TlLiNaRbF6 in P21 was studied in DFT (r2SCAN), where its conventional cell volume (Z = 2) equals 307.6 Å³ and its volume per atom equals 15.38 Å³.